{"compound": "C22H12Se4", "space_group": "P-1", "method": "vdW-DF2", "conventional cell volume (76 atoms) [Å³]": 939.6, "volume per atom [Å³]": 12.36}
{"compound": "BP (boron phosphide)", "space_group": "No. 194", "method": "rVV10", "conventional cell volume (Z = 2) [Å³]": 66.20}
{"compound": "BrClMn", "space_group": "No. 31", "method": "r²SCAN+U+rVV10", "conventional cell volume [Å³]": 144.4, "number of atoms in the cell": 6}
{"compound": "CdS₃Se₂Zn₄", "space_group": "No. 107", "method": "SevenNet-0 (machine-learned potential)", "conventional cell volume [Å³]": 399.9, "number of atoms in the cell": 20}
{"compound": "Al₃Ga₃In₂P₆Sb₂", "space_group": "No. 8", "method": "DFT (PBEsol)", "conventional cell volume [Å³]": 753.9, "number of formula units Z": 2, "volume per atom [Å³]": 23.56}
{"compound": "FeRuSi2", "space_group": "P4/mmm", "method": "DFT (PBEsol)", "conventional cell volume [Å³]": 45.67, "number of atoms in the cell": 4, "volume per atom [Å³]": 11.42}
{"compound": "Li2PtH6", "space_group": "Fm-3m", "method": "SevenNet-0+D3(BJ) (machine-learned potential)", "conventional cell volume (36 atoms) [Å³]": 278.3, "volume per atom [Å³]": 7.729}
{"compound": "Li₂Nb₂O₇Pb", "space_group": "No. 139", "method": "r2SCAN meta-GGA", "conventional cell volume [Å³]": 284.1, "number of atoms in the cell": 24, "volume per atom [Å³]": 11.84}
{"compound": "In₃PdZn₄", "space_group": "No. 123", "method": "WC", "conventional cell volume (Z = 1) [Å³]": 144.9, "volume per atom [Å³]": 18.11}
{"compound": "FrNbSe₄Tl₂", "space_group": "No. 121", "method": "r²SCAN+D3(BJ)-ATM", "conventional cell volume [Å³]": 554.6, "number of atoms in the cell": 16, "volume per atom [Å³]": 34.66}
{"compound": "Br₂Cl₄Fr₂LiSc", "space_group": "No. 139", "method": "r²SCAN+SOC", "conventional cell volume (Z = 2) [Å³]": 594.7}
{"compound": "CuIn", "space_group": "No. 194", "method": "rMS-RPBEl", "conventional cell volume [Å³]": 74.95, "number of formula units Z": 2}
{"compound": "NbTeSe", "space_group": "P21/m", "method": "r²SCAN+rVV10", "conventional cell volume [Å³]": 298.8, "number of atoms in the cell": 12, "volume per atom [Å³]": 24.90}
{"compound": "V2Cu5Pd", "space_group": "P-4m2", "method": "SevenNet-l3i5 (machine-learned potential)", "conventional cell volume [Å³]": 103.2, "number of formula units Z": 1}
{"compound": "BaRh2As", "space_group": "R-3m", "method": "MACE-MPA-0 (machine-learned potential)", "conventional cell volume (hexagonal axes) [Å³]": 278.3, "number of atoms in the cell": 12}
{"compound": "As₂Ba₂Mg₂O", "space_group": "No. 139", "method": "DFT (PBEsol)", "conventional cell volume (Z = 2) [Å³]": 323.1}